formula  space group  system  theory  result
Lu5Ru2O12  C2/m  99Ru Mössbauer spectrum  r2SCAN  isomer shift (IS) at the Ru site relative to Ru metal -0.08 mm/s; Ru quadrupole interaction eQV_zz -1.36 mm/s; zz component of the Ru electric-field-gradient tensor in its principal axis system -17.6 ×10²¹ V/m²; EFG asymmetry parameter η at the Ru site 0.66
Mg3Ru  Pmmn  99Ru Mössbauer effect  r2SCAN  isomer shift (IS) at the Ru site relative to Ru metal -0.44 mm/s; Ru quadrupole interaction eQV_zz -0.34 mm/s; zz component of the Ru electric-field-gradient tensor in its principal axis system -4.33 ×10²¹ V/m²; EFG asymmetry parameter η at the Ru site 0.32
Sc2FeRu4RhB2  P4/mbm  99Ru Mössbauer effect  r2SCAN  isomer shift (IS) at the Ru site relative to Ru metal -0.16 mm/s; Ru quadrupole interaction eQV_zz 0.29 mm/s; zz component of the Ru electric-field-gradient tensor in its principal axis system 3.70 ×10²¹ V/m²; EFG asymmetry parameter η at the Ru site 0.14
Mn2RuSn  I-4m2  99Ru Mössbauer effect  r2SCAN  isomer shift (IS) at the Ru site relative to Ru metal -0.48 mm/s; Ru quadrupole interaction eQV_zz -0.02 mm/s